{"compound": "NbCo2Cu", "space_group": "Fm-3m", "method": "PET-OMAD-S (machine-learned potential)", "volume of the unit cell (16 atoms) [Å³]": 192.9}
{"compound": "MgCd2Zn2Se5", "space_group": "No. 44", "method": "DFT-PBEsol", "volume of the unit cell (20 atoms) [Å³]": 506.4}
{"compound": "CuAuCdSiTe4", "space_group": "No. 82", "method": "PBEsol+D3(BJ)", "volume of the unit cell (Z = 2) [Å³]": 441.2}
{"compound": "Ti3CuZn12", "space_group": "P4/mmm", "method": "DFT-r2SCAN", "volume of the unit cell (Z = 1) [Å³]": 227.5}
{"compound": "La2Ir8B7", "space_group": "No. 1", "method": "DFT-PBE", "volume of the unit cell [Å³]": 233.8, "number of formula units Z": 1}
{"compound": "BrCl", "space_group": "Aem2", "method": "r2SCAN+rVV10", "volume of the unit cell [Å³]": 224.7, "number of formula units Z": 4}
{"compound": "HfPdAuAl", "space_group": "No. 216", "method": "DFT-PBEsol", "volume of the unit cell [Å³]": 268.0, "number of atoms in the cell": 16}
{"compound": "Ba4GeTeIBr", "space_group": "No. 10", "method": "DFT-PBEsol", "volume of the unit cell [Å³]": 323.4, "number of atoms in the cell": 8}
{"compound": "Sc2PdPt", "space_group": "No. 123", "method": "DFT-r2SCAN", "volume of the unit cell [Å³]": 285.5, "number of atoms in the cell": 16, "volume per atom [Å³]": 17.85}
{"compound": "LuCdSn", "space_group": "No. 216", "method": "optB88-vdW", "volume of the unit cell [Å³]": 324.8, "number of formula units Z": 4}
{"compound": "HfTiRh6", "space_group": "No. 123", "method": "DFT-r2SCAN", "volume of the unit cell (8 atoms) [Å³]": 115.9}
{"compound": "RuCo3Si8", "space_group": "No. 12", "method": "revTPSS", "volume of the unit cell (24 atoms) [Å³]": 312.4, "volume per atom [Å³]": 13.02}
{"compound": "TmAu3", "space_group": "No. 59", "method": "LAK", "volume of the unit cell (8 atoms) [Å³]": 166.0}
{"compound": "Zr6PtZn", "space_group": "Pm-3", "method": "DFT-HSE06", "volume of the unit cell (Z = 1) [Å³]": 163.5, "volume per atom [Å³]": 20.44}
{"compound": "HgPbBi2", "space_group": "P4/mmm", "method": "DFT-PBEsol", "volume of the unit cell (Z = 1) [Å³]": 114.0}
{"compound": "GdThPd2", "space_group": "Amm2", "method": "DFT-r2SCAN", "volume of the unit cell [Å³]": 189.5, "number of formula units Z": 2}
{"compound": "GaIn2As3", "space_group": "No. 156", "method": "DFT-PBEsol", "volume of the unit cell [Å³]": 317.1, "number of atoms in the cell": 12, "volume per atom [Å³]": 26.43}
{"compound": "Ca2Mg3InZn8", "space_group": "No. 115", "method": "DFT-r2SCAN", "volume of the unit cell (14 atoms) [Å³]": 264.4}
{"compound": "Hf4C2SiGe", "space_group": "No. 187", "method": "r2SCAN+D3(BJ)", "volume of the unit cell [Å³]": 123.6, "number of formula units Z": 1}
{"compound": "AlB3N3P", "space_group": "No. 8", "method": "PET-MAD-S 1.6 (machine-learned potential)", "volume of the unit cell (Z = 2) [Å³]": 157.6, "volume per atom [Å³]": 9.851}
{"compound": "Li2ZnSiO4", "space_group": "No. 31", "method": "DFT-PBE", "volume of the unit cell (Z = 2) [Å³]": 167.2}
{"compound": "BeGeN2", "space_group": "No. 33", "method": "DFT-PBE", "volume of the unit cell (Z = 4) [Å³]": 150.6}
{"compound": "MoVN", "space_group": "P3m1", "method": "DFT-r2SCAN", "volume of the unit cell [Å³]": 34.16, "number of formula units Z": 1}
{"compound": "CsGaS2-mC16", "method": "DFT-PBE", "volume of the unit cell [Å³]": 530.1, "number of atoms in the cell": 16}
{"compound": "ScPS4", "space_group": "P21/c", "method": "r2SCAN+rVV10", "volume of the unit cell (24 atoms) [Å³]": 575.3}
{"compound": "Na2TlPS4", "space_group": "No. 121", "method": "DFT-r2SCAN", "volume of the unit cell [Å³]": 397.9, "number of atoms in the cell": 16, "volume per atom [Å³]": 24.87}
{"compound": "Ti3PdO", "space_group": "No. 63", "method": "DFT-r2SCAN", "volume of the unit cell [Å³]": 272.6, "number of atoms in the cell": 20, "volume per atom [Å³]": 13.63}
{"compound": "CuAlO2", "space_group": "No. 131", "method": "DFT-r2SCAN", "volume of the unit cell [Å³]": 99.76, "number of atoms in the cell": 8, "volume per atom [Å³]": 12.47}
{"compound": "CaCuO2", "space_group": "P4/mmm", "method": "OFR2", "volume of the unit cell [Å³]": 46.20, "number of formula units Z": 1}
{"compound": "SrPd(SO4)2", "space_group": "No. 148", "method": "DFT-r2SCAN", "volume of the unit cell (hexagonal axes, Z = 3) [Å³]": 440.6}
{"compound": "BaFeF4", "space_group": "No. 36", "method": "B3LYP", "volume of the unit cell (Z = 4) [Å³]": 384.0, "volume per atom [Å³]": 16.00}
{"compound": "half-Heusler TiNiGe", "method": "DFT-r2SCAN", "volume of the unit cell (12 atoms) [Å³]": 177.4, "volume per atom [Å³]": 14.78}